First-principles data

With r2SCAN+rVV10, we obtain for Rb2Li2ThS4 [C2/m] an occupied S 3p band center relative to the valence band maximum of -1.13 eV.

With r2SCAN+U, we obtain for Ag2AuNpCl8 [P-1] an occupied Np 5f band center relative to the valence band maximum of -1.92 eV, a Cl 3p PDOS per atom integrated over occupied states of 5.4 and an occupied Cl 3p band center relative to the valence band maximum of -2.99 eV.